Simulation summary

According to DFT-PBEsol, ScCuOS in P4/nmm, No. 129 has a unit cell volume of 105.8 Å³ and a number of atoms in the cell of 8.

According to SCAN, cerium tritelluride in Cmcm, No. 63 has a unit cell volume of 507.0 Å³, a number of atoms in the cell of 16 and a volume per atom of 31.69 Å³.

According to DFT (r2SCAN), potassium aluminum tetrafluoride in I-4m2, No. 119 has a unit cell volume of 181.7 Å³ and a number of atoms in the cell of 12.

According to r²SCAN+SOC, NbVRuC in P-6m2 has a unit cell volume of 100.6 Å³ and a number of formula units Z of 2.

At the PET-OMat-S (machine-learned potential) level, TaTi3Ge2Si6 in C2 shows a unit cell volume of 354.3 Å³, a number of atoms in the cell of 24 and a volume per atom of 14.76 Å³.

According to DFT-PBEsol, Sr4TiCoO8 in Cmmm, No. 65 has a unit cell volume (28 atoms) of 357.0 Å³ and a volume per atom of 12.75 Å³.

According to hybrid DFT (HSE06), Y7Ru2Te2 in Imm2, No. 44 has a unit cell volume (22 atoms) of 589.4 Å³.

At the DFT (r2SCAN) level, ordered PbZr0.5Ti0.5O3 in P4mm, No. 99 shows a unit cell volume of 137.9 Å³, a number of atoms in the cell of 10 and a volume per atom of 13.79 Å³.

According to r²SCAN+rVV10, Bi3CrSe6 in P21/m has a unit cell volume (20 atoms) of 546.8 Å³.

At the r²SCAN+rVV10 level, Tm4LuOsTe4 in Cm, No. 8 shows a unit cell volume (20 atoms) of 555.0 Å³.

According to DFT (r2SCAN), Ba3CdGa2Si3 in P-62m, No. 189 has a unit cell volume of 251.3 Å³ and a number of atoms in the cell of 9.

At the optB86b-vdW level, CsLiAl4Sb2Te4 in C2, No. 5 shows a unit cell volume of 1549 Å³, a number of formula units Z of 4 and a volume per atom of 32.28 Å³.

According to DFT-PBE, GaAlO3 in R-3, No. 148 has a unit cell volume (hexagonal axes, Z = 6) of 280.8 Å³ and a volume per atom of 9.359 Å³.

At the rVV10 level, cubic palladium diselenide shows a unit cell volume of 254.3 Å³ and a number of atoms in the cell of 12.

According to hybrid DFT (HSE06), CdAu2Sn in Fm-3m, No. 225 has a unit cell volume of 327.8 Å³ and a number of formula units Z of 4.

At the mBEEF level, MoAl in Cmcm, No. 63 shows a unit cell volume (Z = 4) of 119.2 Å³.

According to MACE-MPA-0 (machine-learned potential), Rb4NbO4 in C2/m, No. 12 has a unit cell volume of 426.8 Å³, a number of formula units Z of 2 and a volume per atom of 23.71 Å³.

At the DFT (r2SCAN) level, La2IrGa8 in P4/mmm, No. 123 shows a unit cell volume (11 atoms) of 224.5 Å³ and a volume per atom of 20.41 Å³.

At the AM05 level, Cs4AuLiAs2 in C2/m, No. 12 shows a unit cell volume (Z = 2) of 581.7 Å³ and a volume per atom of 36.36 Å³.

At the DFT (r2SCAN) level, Gd3Y5O12 in P1, No. 1 shows a unit cell volume of 609.2 Å³ and a number of formula units Z of 2.

At the hybrid DFT (HSE06) level, B8 magnesium telluride shows a unit cell volume of 104.1 Å³ and a number of formula units Z of 2.

According to r²SCAN+rVV10, Cr3Si-type Ta3Pt has a unit cell volume of 137.4 Å³ and a number of atoms in the cell of 8.

At the DFT-PBEsol level, PdTl2Cl6 in Fm-3m, No. 225 shows a unit cell volume of 901.6 Å³ and a number of formula units Z of 4.

At the vdW-DF level, Ta2ZrCN2 in Cm, No. 8 shows a unit cell volume of 306.4 Å³, a number of formula units Z of 4 and a volume per atom of 12.77 Å³.

According to hybrid DFT (HSE06), TaNbNi in Ima2, No. 46 has a unit cell volume (Z = 4) of 185.2 Å³.

At the DFT-PBEsol level, ordered HgSe0.5Te0.5 in P-4m2, No. 115 shows a unit cell volume of 127.1 Å³ and a number of atoms in the cell of 4.

According to r²SCAN+rVV10, ordered MnSe0.5S0.5 in Pmc2_1, No. 26 has a unit cell volume of 182.2 Å³ and a number of atoms in the cell of 8.

According to DFT (r2SCAN), Mg2Sn2P3Sb in C2 has a unit cell volume of 433.1 Å³ and a number of formula units Z of 2.

At the DFT-PBEsol level, NbMnAl in P6_3/mmc, No. 194 shows a unit cell volume of 87.89 Å³, a number of atoms in the cell of 6 and a volume per atom of 14.65 Å³.

According to MACE-MPA-0 (machine-learned potential), AlSc2N3 in P-3m1 has a unit cell volume of 63.04 Å³, a number of formula units Z of 1 and a volume per atom of 10.51 Å³.

At the hybrid DFT (HSE06) level, Pd9AuSn2 in P4/mmm shows a unit cell volume of 190.2 Å³ and a number of formula units Z of 1.

At the PET-OMat-S (machine-learned potential) level, NbTa2VSe8 in P-1, No. 2 (remark: not the ground state) shows a unit cell volume (12 atoms) of 266.7 Å³.